Simulation summary

Compound & Symmetry & Case & Method & Remark & Magnetization M [μ_B/atom] \\
\hline
Li2Tc2N3H & P6_3/mmc, #194 & - & HSE06 hybrid DFT & - & 0.0 \\
NaMnGe2O6 & C2/c, #15 & - & r2SCAN+U & - & 0.4 \\
MnPd7 & Fm-3m & - & WC & not the ground state & 0.7 \\
Fe3Pt4Ga & Pmmm & - & r2SCAN meta-GGA & - & 1.4 \\
ReGe2 & C2/m, #12 & - & r2SCAN meta-GGA & - & 0.0 \\
SrVF6 & R-3m, #166 & under biaxial strain of +2% in the (11-20) plane & PBEsol+SOC & - & 0.1 \\
Y2SeS2 & C2/c & - & r2SCAN+rVV10 & - & 0.0 \\
CaMnZnH6 & P6_3/mmc, #194 & - & r2SCAN meta-GGA & - & 0.0 \\
Ra2GdMoO6 & I4/mmm, #139 & - & r2SCAN+U & - & 0.0 \\
Bi4S5 & I4/m & - & r2SCAN+rVV10 & - & 0.0 \\
NbVO4 & Cmm2, #35 & - & r2SCAN+U & - & 0.0 \\
MnPd2Cu5 & Pbam, #55 & - & r2SCAN meta-GGA & - & 0.0 \\
Fe2Co3Al & Cmmm, #65 & - & r2SCAN meta-GGA & - & 1.7 \\
V6CrGe & Pm-3, #200 & - & r2SCAN meta-GGA & - & 0.0 \\
RuPt8 & I4/mmm & - & r2SCAN meta-GGA & - & 0.6 \\
MnRhAsO & Pmmn, #59 & ferromagnetic alignment & WC & - & 1.1 \\